DFT results

Zn2Cu2La [I4/mmm, No. 139] by PET-OMAD-S (machine-learned potential) -> cell volume 176.2 Å³, number of atoms in the cell 10
beta-SrCN2 [R-3m, No. 166] by revTPSS -> conventional cell volume (hexagonal axes) 208.9 Å³, number of atoms in the cell 12, volume per atom 17.41 Å³
Ba2CaNi3Sn3Ge6 [Fmm2] by SevenNet-l3i5 (machine-learned potential) -> unit-cell volume (60 atoms) 1318 Å³, volume per atom 21.96 Å³
Sr4OI3Br3 [P6_3mc, No. 186] by DFT-r2SCAN -> conventional cell volume (Z = 2) 716.5 Å³